First-principles data

crystal  space group  method  remark  result
Cs5N2I4  P2/m  r2SCAN+rVV10 shifted to the HSE06 gap  -  α_dir(589 nm) 0.068 per μm
TiAlSi  Cmcm  DFT-r2SCAN  -  bulk modulus B0 128 GPa
CaCuP  P-6m2  DFT-r2SCAN  -  absorptive part of the interband relative permittivity at 3 eV 9.6; absorptive part of the interband relative permittivity at 5 eV 8.7
Y5Ru2In  I4/mcm  DFT-r2SCAN  metallic, and in good metals electrons carry most of the heat  K/μ 2.54; speed of sound (longitudinal) 3.86 km s⁻¹; transverse sound velocity 1.96 km s⁻¹; Debye velocity 2.20 km s⁻¹; Debye temperature θD 222 K; minimum lattice thermal conductivity κ_min 0.50 W/m·K